Ga0.867As0.133P (F-43m), random alloy by DFT-r2SCAN (remark: The cell didn't keep the structure that is given, since it was strained by 5%, so its values are those of a distorted form) → mean lengths of the given structures bonds (Ga–P) 2.37 Å, mean lengths of the given structures bonds (As–P) 2.50 Å
Zn₀.₈₅₇Sn₀.₁₄₃Se (F-43m), random mixed crystal by DFT-r2SCAN (remark: The cell didn't keep the structure that is given, since its atoms moved up to 1.5 Å from their sites, so its values are those of a distorted form) → mean lengths of the given structures bonds (Zn–Se) 2.47 Å, mean lengths of the given structures bonds (Sn–Se) 2.89 Å